{"formula": "α-quartz-type GaAsO4", "sg": "P3121", "case": "substitutional Cl on the O site, site 6c at 0.1 0.7 0.79", "xc": "r2SCAN with HSE06 band edges", "emission width at 300 K (hole capture at charge -1) [eV]": 0.68}
{"formula": "orthorhombic SiP2", "sg": "Pbam", "case": "Ge on P's site, site 4h at 0.11 0.61 0.5", "xc": "r2SCAN+rVV10 with HSE06 band edges", "remark": "further charges may be stable", "emission width at 300 K (electron capture at charge 0) [eV]": 0.30}
{"formula": "rock-salt SrSe", "sg": "Fm-3m", "case": "interstitial H", "xc": "r2SCAN+rVV10 with HSE06 band edges", "emission width at 300 K (electron capture at charge 0) [eV]": 0.48}
{"formula": "CaSc2TiO6", "sg": "R3", "case": "Al on Ti's site", "xc": "r2SCAN with HSE06 band edges", "remark": "further charges may be stable", "emission width at 300 K (electron capture at charge 0) [eV]": 0.75}
{"formula": "orthorhombic LaInO3", "case": "La vacancy", "xc": "r2SCAN with HSE06 band edges", "remark": "further charges may be stable", "emission width at 300 K (electron capture at charge -2) [eV]": 0.58}